Computed values

When Pb1 Te3 [P4/mmm] is calculated with r2SCAN+rVV10, the density of states at the Fermi energy including spin-orbit interaction is 0.37 per eV per atom.
When Se1 Te1 Ti1 [C2/m] is calculated with r2SCAN+rVV10, the density of states at the Fermi energy including spin-orbit interaction is 0.27 per eV per atom.
We ran r²SCAN on In4 Mn1 Pt15 [P4/mmm] and found that its density of states at the Fermi energy including spin-orbit interaction is 0.77 per eV per atom.
We ran r²SCAN on Ga1 Ge1 La1 Pt2 [P4/nmm] and found that its density of states at the Fermi energy including spin-orbit interaction is 0.58 per eV per atom.
We ran r2SCAN+rVV10 on Br1 C1 Cl1 Hf2 [P3m1] and found that its density of states at the Fermi energy including spin-orbit interaction is 0.20 per eV per atom.
We ran r²SCAN on Ag2 Bi1 F8 Pb1 [P-1] and found that its density of states at the Fermi energy including spin-orbit interaction is 0.58 per eV per atom.
When Ge2 Ir1 Rh1 [Pmn2_1] is calculated with r²SCAN, the density of states at the Fermi energy including spin-orbit interaction is 0.49 per eV per atom.
When Cu3Sn [R-3m] is calculated with r²SCAN, the density of states at the Fermi energy including spin-orbit interaction is 0.26 per eV per atom.
We ran r²SCAN on Au2 Ba2 In1 [Cmmm] and found that its density of states at the Fermi energy including spin-orbit interaction is 0.64 per eV per atom.
When Mg3 Pt4 Ti1 [Pmma] is calculated with r²SCAN, the density of states at the Fermi energy including spin-orbit interaction is 0.36 per eV per atom and the SOC-corrected cohesive energy is 4.70 eV/atom.
We ran r²SCAN on Ti2Ni9Ir [C2/m] and found that its density of states at the Fermi energy including spin-orbit interaction is 0.87 per eV per atom and its SOC-corrected cohesive energy is 5.03 eV/atom.
We ran r²SCAN on As3 N1 Sn2 Zn2 [C2] and found that its density of states at the Fermi energy including spin-orbit interaction is 0.00 per eV per atom.
When Sc2ZrSn [P4/mmm] is calculated with r²SCAN, the density of states at the Fermi energy including spin-orbit interaction is 0.87 per eV per atom.
When Ca3Pd2Au2 [C2/m] is calculated with r²SCAN, the density of states at the Fermi energy including spin-orbit interaction is 0.41 per eV per atom.
When Mg16TaAl12 [I-43m] is calculated with r²SCAN, the density of states at the Fermi energy including spin-orbit interaction is 0.45 per eV per atom and the SOC-corrected cohesive energy is 2.68 eV/atom.
We ran r²SCAN on Ca3 Pd4 Sn4 [Immm] and found that its density of states at the Fermi energy including spin-orbit interaction is 0.48 per eV per atom.